DFT results

monoclinic ordered HfS0.5Se1.5 (space group #12), 2D form, 1L
functional: PET-OMat-S+D3(BJ) (machine-learned potential)
cleavage energy: 0.4 J/m²

monoclinic ordered In0.75Ga0.25Te (space group #6), 2D form, 3-layer-thick film
functional: PBE+D3(BJ)
cleavage energy: 0.3 J/m²

2H-WSSe, 2D form, 2-layer-thick film
functional: PBE+D3(BJ)
cleavage energy: 0.6 J/m²

CdHgCl4 (space group C2/m), sheet, 1 layer
functional: PBE+D3(BJ)
cleavage energy: 0.2 J/m²

hexagonal niobium diselenide (NbSe2) (space group #194), 2D form, 2-layer-thick film
functional: r²SCAN+D3(BJ)-ATM
cleavage energy: 0.3 J/m²

rhombohedral Bi2SSe2 (space group #166), 2D form, 1L
functional: SevenNet-l3i5+D3(BJ) (machine-learned potential)
cleavage energy: 0.4 J/m²

trigonal Hf2ZrS6 (space group #162), 2D form, 2-layer-thick film
functional: SevenNet-0+D3(BJ) (machine-learned potential)
cleavage energy: 0.4 J/m²

monoclinic In2Ga4SeS5 (space group #8), 2D form, 2-layer-thick film
functional: PBE+D3(BJ)
cleavage energy: 0.3 J/m²

trigonal hafnium ditelluride (HfTe2) (space group #164), 2D form, 3-layer-thick film
functional: PBE+D3(BJ)
cleavage energy: 0.5 J/m²

hexagonal hafnium diselenide (HfSe2) (space group #194), 2D form, 4-layer-thick film
functional: PBE+D3(BJ)
remark: doubtful: the cell may not be fully relaxed
cleavage energy: 0.4 J/m²

YNbSe4 (space group P2/m), sheet, 1 layer
functional: PBE+D3(BJ)
cleavage energy: 0.5 J/m²

beta-MgCl2 (space group P-3m1), sheet, 3 layers
functional: PBE+D3(BJ)
cleavage energy: 0.2 J/m²